Simulation summary

## indium gallium zinc oxide (R3m), point defect Al_Zn
r2SCAN with HSE06 band edges results
remark: further charges may be stable
Ec − ε(+/0): 0.03 eV